Simulation summary

Compound & Symmetry & Functional & Result \\
\hline
Na$_2$Zn$_2$S$_3$ & P2$_1$/c & DFT (PBEsol) & unit cell volume (14 atoms) 294.5 Å³ \\
C15 NbCr2 & Fd-3m & HISS & unit cell volume 320.7 Å³; number of formula units Z 8 \\